Calculated properties

At the r2SCAN+U level, Ba3CaLa2Cu6O13 (space group Cm) shows a mean Bader basin volume (Ba) of 23.4 Å³, a mean Bader basin volume (Ca) of 12.5 Å³, a mean Bader basin volume (La) of 17.1 Å³, a mean Bader basin volume (Cu) of 11.9 Å³ and a mean Bader basin volume (O) of 13.1 Å³.

According to r2SCAN+rVV10, PtH₂I₆ (space group C2/c) has a mean Bader basin volume (Pt) of 18.6 Å³, a mean Bader basin volume (H) of 8.0 Å³ and a mean Bader basin volume (I) of 44.4 Å³.

According to r2SCAN+U, Ce₂FeO₅ (space group Pnma) has a mean Bader basin volume (Ce) of 16.6 Å³, a mean Bader basin volume (Fe) of 9.2 Å³ and a mean Bader basin volume (O) of 14.6 Å³.

According to r2SCAN meta-GGA, La₃RhGa (space group C2/m) has a mean Bader basin volume (La) of 28.1 Å³, a mean Bader basin volume (Rh) of 28.3 Å³ and a mean Bader basin volume (Ga) of 32.4 Å³.

According to r2SCAN meta-GGA, Mg2Ge (space group P4/nmm) has a mean Bader basin volume (Mg) of 7.2 Å³ and a mean Bader basin volume (Ge) of 46.5 Å³.

According to r2SCAN+rVV10, La₆GeSe₅ (space group C2/m) has a mean Bader basin volume (La) of 23.6 Å³, a mean Bader basin volume (Ge) of 35.6 Å³ and a mean Bader basin volume (Se) of 33.3 Å³.

At the r2SCAN meta-GGA level, Y₂AuSi (space group P2₁/m) shows a mean Bader basin volume (Y) of 16.4 Å³, a mean Bader basin volume (Au) of 31.6 Å³ and a mean Bader basin volume (Si) of 29.2 Å³.

According to r2SCAN+rVV10, CaPb₂I₆ (space group R-3m) has a mean Bader basin volume (Ca) of 14.7 Å³, a mean Bader basin volume (Pb) of 26.6 Å³ and a mean Bader basin volume (I) of 50.7 Å³.